First-principles data

Task: estimate the HSE06 hybrid DFT result for Rb2MgZnCl6 (R-3m).
Answer: computed VBM–CBM gap 5.07 eV

Task: estimate the r2SCAN meta-GGA result for the (10-10) facet of ThMnAs2 (P-3m1, trigonal).
Answer: specific surface energy 0.76 J/m2

Task: estimate the r2SCAN with HSE06 band edges result for a europium-on-magnesium substitution (Eu(Mg)) in Mg2Si2As3P (C2, monoclinic) (Δμ at the growth limit of lowest defect ΔHf) (remark: further charges may be stable).
Answer: formation energy at the VBM for charge state +3 1.32 eV, formation energy at the VBM for charge state +2 1.56 eV, formation energy at the VBM for charge state +1 0.96 eV, formation energy at the VBM for charge state 0 1.57 eV, formation energy at the VBM for charge state -1 3.81 eV and formation energy at the VBM for charge state -2 6.14 eV

Task: estimate the r2SCAN meta-GGA result for Tm2NiAs2 (P63/mmc, hexagonal).
Answer: Drude plasma energy ħΩ_p 2.10 eV, rms electron group velocity at EF 4.03 ×10⁵ m/s, product of resistivity and mean free path 48.8 ×10⁻¹⁶ Ω m², lowest Drude plasma frequency 1.71 eV, ωp,max 2.27 eV and ρλ along the most favorable axis 43.9 ×10⁻¹⁶ Ω m²

Q: What does HSE06 hybrid DFT give for AuSbF6 (P-1, triclinic)?
A: The computed VBM–CBM gap is 2.97 eV.

Q: What does r2SCAN meta-GGA give for Sc2SeS2 (Immm, orthorhombic)?
A: The specific heat capacity at 300 K is 0.493 kJ/(kg K).

Q: What does r2SCAN shifted to the HSE06 gap give for K2GeSi6O15 (Cc, monoclinic)?
A: The long-wavelength refractive index is 1.55, the high-frequency relative permittivity is 2.41, the 589 nm refractive index is 1.56, the birefringence Δn at long wavelengths is 0.007, the birefringence at 589 nm is 0.007 and the Abbe number is 81.

Q: What does r2SCAN meta-GGA give for La3RhZn (Fmmm, orthorhombic)?
A: The magnetisation μ0M is 0.019 T and the P(EF) is 7 %.

Q: What does HISS give for V4O7 (P-1, triclinic) (using the r2SCAN+U-optimized structure)?
A: The computed VBM–CBM gap is 2.74 eV.
Measurements on V4O7 (P-1) find a band gap of 0.15 eV.

Q: What does DFT (PBEsol) give for TiGaSi (Cmcm, orthorhombic) ((001) biaxial strain, ε∥ = +2.4%, ε⊥ = 0)?
A: The minimum optical phonon frequency ω_min at the Γ point (imaginary modes negative) is 96.85 1/cm.

Task: estimate the DFT-LDA result for Hf2NbC2N (I4mm).
Answer: density of states within about 0.2 eV of the Fermi energy 0.287 states/eV per atom

Task: estimate the r2SCAN with HSE06 band edges result for a tin vacancy (V(Sn)) in SnS2 (Fd-3m, cubic).
Answer: ε(4+/2+) − Ev 0.20 eV, Ec − ε(4+/2+) 1.87 eV, ε(2+/+) − Ev 1.05 eV, Ec − ε(2+/+) 1.03 eV, ε(+/0) − Ev 1.08 eV and Ec − ε(+/0) 0.99 eV

Q: What does r2SCAN+rVV10 give for BeCdSn2As4 (I-4, tetragonal)?
A: The V/N is 24.8 Å3/atom.

Q: What does r2SCAN meta-GGA give for Hf4RuRh (P4/mmm, tetragonal)?
A: The density of states within about 0.2 eV of the Fermi energy is 0.691 states/eV per atom.

Task: estimate the HSE06 hybrid DFT result for La3CuO6 (P2/m).
Answer: BTE-calculated a-axis lattice thermal conductivity κL at T = 300 K at the HSE06 level 5.37 W/(m K), HSE06-BTE κl ∥ b at 300 K 5.19 W/(m K), κL along c at 300 K (HSE06, phonon BTE) 4.41 W/(m K), Λ50 at 300 K (phonon BTE, HSE06) 21.3 nm, average isotopically pure lattice thermal conductivity at 300 K (BTE, HSE06) 4.94 W/(m K) and proportion of heat-carrying phonon scattering due to 4-phonon interactions at 300 K (Peierls-Boltzmann equation, HSE06 hybrid functional) 8.4 %

Q: What does r2SCAN meta-GGA give for the (10-10) facet of LaCuO2 (P63/mmc, hexagonal) (outermost layer CuO2, subsurface 2 La)?
A: The ESS − EV (filled surface states) is 0.39 eV and the mean of the two principal surface stresses (tension positive) is 0.2 N/m.

Task: estimate the r2SCAN meta-GGA result for a neutral N vacancy in NaSi6N4 (P1) (N-rich).
Answer: energy of formation 4.37 eV

Task: estimate the r2SCAN with HSE06 band edges result for a calcium-on-lanthanum substitution (Ca(La)) in LaMg2NbN4 (Pmn21, orthorhombic) (remark: further charges may be stable).
Answer: no-phonon line energy for electron trapping by the defect in charge state 0 3.10 eV, lattice relaxation energy for electron capture by the 0 charge state 0.37 eV, average vibrational quantum for electron capture by a centre of charge 0 61 meV, S (Huang–Rhys, lower bound) for e⁻ capture at q = 0 6.1, classical barrier height Eb for radiationless electron capture at defect charge 0 4.98 eV and luminescence band maximum for radiative capture of an electron by the defect with charge 0 2.73 eV

Task: estimate the HSE06+BSE result for C5H8F4N2O (C2/c, monoclinic) (at 0.5 GPa).
Answer: lowest direct exciton binding energy 3.135 eV and refractive index at 589 nm including excitonic effects 1.631

Q: What does r2SCAN meta-GGA give for Pd4Pt2Au3 (C2/m, monoclinic)?
A: The C_abs/V of a small sphere in water (400–700 nm) is 17 μm²/μm³ and the C_abs/V of a small sphere in water (700–1350 nm) is 3.3 μm²/μm³.

Task: estimate the r2SCAN meta-GGA result for NiCu3Al4 (P4/mmm, tetragonal).
Answer: real part of the dielectric function at 633 nm -10 and ε2 at 633 nm 32

Task: estimate the MGGAC result for Ge2Bi2Se5 (Cm, monoclinic).
Answer: hole eff. mass (directional harmonic avg.) 0.426 m₀

Q: What does r2SCAN+U give for AgNiGaF6 (P-31c, trigonal) (remark: without LO-TO splitting)?
A: The ω_max(Γ) is 527 1/cm.

Task: estimate the r2SCAN shifted to the HSE06 gap result for Na3CrV2Se6 (C2/m, monoclinic).
Answer: principal refractive index at 589 nm (13° from a) 2.57, refractive index at 589 nm at 31° to the c axis 2.65 and nb(589 nm) 2.75